We ran SevenNet-l3i5 (machine-learned potential) on Sb3Sc4Se (Pmm2) and found that its shear modulus (Hill average) is 31.13 GPa, its Young's modulus (Hill average) is 81.21 GPa, its Poisson's ratio (Hill average) is 0.304, its longitudinal speed of sound in a polycrystal is 4.595 km/s, its transverse speed of sound in a polycrystal is 2.436 km/s and its elastic Debye temperature is 278.3 K. We ran r2SCAN meta-GGA on the calcium iron iridium germanide Ca2FeIr3Ge4 (P-4m2) and found that its plasma frequency is 2.97 eV, its rms Fermi velocity is 3.55 ×10⁵ m/s, its resistivity times mean free path is 21.5 ×10⁻¹⁶ Ω m², its lowest plasma frequency is 1.45 eV, its highest plasma frequency is 3.49 eV and its resistivity times mean free path along best axis is 15.9 ×10⁻¹⁶ Ω m². When electron carriers in strontium iridium boride SrIr2B2 (Fddd) is calculated with r2SCAN with spin–orbit coupling (remark: The undoped crystal's own electrons and holes change the coefficient by 10 μV/K or more up to 10²¹ per cm³ at 300 K, up to 10²¹ at 600 K and up to 10²¹ at 900 K, and the second set's often at heavier doping and lower temperature too. Those values, of which some even have their sign reversed, hang on the overlap, and on giving electrons and holes the same relaxation time. r2SCAN can close a real gap. HSE06 gives these bands no gap), the Seebeck coefficient at 600 K (doping 1e+18 per cm³) is 30 μV/K, the Seebeck coefficient at 600 K (doping 1e+19 per cm³) is 30 μV/K, the Seebeck coefficient at 600 K (doping 1e+20 per cm³) is 29 μV/K and the Seebeck coefficient at 600 K (doping 1e+21 per cm³) is 12 μV/K. When the barium dysprosium ruthenium oxide Ba3DyRu2O9 (P63/mmc) is calculated with r2SCAN meta-GGA, the rms displacement at 298 K (Ba, c) is 0.101 Å, the rms displacement at 298 K (Ba, perpendicular to c) is 0.088 Å, the rms displacement at 298 K (Dy, c) is 0.058 Å, the rms displacement at 298 K (Dy, perpendicular to c) is 0.062 Å, the rms displacement at 298 K (Ru, c) is 0.057 Å and the rms displacement at 298 K (Ru, perpendicular to c) is 0.058 Å. We ran r2SCAN meta-GGA on intermetallic PdCuAu2 (P4/mmm) and found that its unscreened plasma energy of free electrons is 6.76 eV, its least unscreened plasma energy over polarisations is 6.63 eV, its plasmonic quality −ε1/ε2 at 633 nm is 0.70, its sunlight absorbed by an opaque piece is 30 %, its daylight through a 10 nm film is 32 % and its width of hyperbolic range is 0.00 eV. We ran r2SCAN meta-GGA on gamma-BLiO2 and found that its bulk modulus is 172 GPa. When the magnesium cobalt tungsten oxide Mg2CoWO6 (P21/c) is calculated with r2SCAN+U, the electron density of states mass is 4.3 m_e, the effective density of conduction states at 300 K is 2.3e+20 per cm³, the distance to the next conduction band of its spin is 0.00 eV, the hole mass is 14 m_e, the hole density of states mass is 19 m_e and the effective density of valence states at 300 K is 2.1e+21 per cm³. We ran PBE+D3 on the barium zinc vanadium oxide Ba2ZnV2O8 (P21/c) and found that its energy of formation is -2.63 eV per atom.